| formula | space group | case | functional | result |
|---|---|---|---|---|
| rhombohedral ZrSnCl₆ | R-3, No. 148 | - | PET-OMAD-S (machine-learned potential) | softest optical mode frequency at q = 0 (negative if unstable) 51.36 1/cm |
| hexagonal MnHfC | P-62m, No. 189 | biaxially strained by -2.4% in the (0001) plane | revTPSS | electronic density of states near the Fermi level (within about 0.2 eV) 0.610 states/eV per atom |
| tetragonal Ga₃PAs₂ | I4/mmm, No. 139 | - | GFN1-xTB (tight binding) | volume 19 Å³ per atom |
| Mo2Mn4Al3C3 | Cmcm | double counting: fixed, bands: r2scan, kelvin: 600 | r2SCAN+DMFT at 600 K with a fixed double counting, paramagnetic | energy gap from paramagnetic DMFT 0.0 eV; largest long-time local moment (z component, paramagnetic DMFT) 0.95 μ_B; largest equal-time local moment along one axis in DMFT 2.16 μ_B |
| monoclinic Re₂MnO₈ | C2/m, No. 12 | - | HSE06 hybrid DFT | max abs(m) in Mn atomic spheres 4.22 μ_B |
| monoclinic C₁₈H₁₁F | P2₁, No. 4 | - | r2SCAN+rVV10 | principal EFG component V_zz at the F site 27.4 ×10²¹ V/m²; EFG asymmetry parameter η at the F site 0.19 |
| monoclinic MgAs₂S₄ | C2/m, No. 12 | - | r2SCAN+rVV10 | As 4s PDOS per atom integrated over occupied states 1.8; VBM-referenced center of mass of the occupied As 4s partial DOS -10.98 eV; As 4p PDOS per atom integrated over occupied states 2.8; S 3p PDOS per atom integrated over occupied states 4.6; VBM-referenced center of mass of the occupied S 3p partial DOS -2.80 eV |
| orthorhombic ZrO₂ | Pca2₁, No. 29 | P interstitial (Pᵢ) | r2SCAN with HSE06 band edges | (3−/−) transition level above the valence band 4.06 eV; (3−/−) transition level below the conduction band 1.43 eV |
| tetragonal GaInZnS₄ | I-4, No. 82 | - | r2SCAN meta-GGA | rms vibrational amplitude of sulfur in the c direction at 298 K 0.105 angstrom; u_rms,⊥c(S, 298 K) 0.104 angstrom |
| Cs2TiTe2Se | P-1 | - | r2SCAN+rVV10 | energy separation between the two highest valence bands 0.05 eV |
| orthorhombic PtCu₅TaTi | Pmm2, No. 25 | biaxially strained by -1.2% in the (001) plane | DFT (PBEsol) | volume 13 Å³ per atom |
| Hf3TaMn8 | P1 | - | r2SCAN meta-GGA | average Bader charge of Hf 1.22 e; average Bader charge of Ta 0.33 e; average Bader charge of Mn -0.50 e |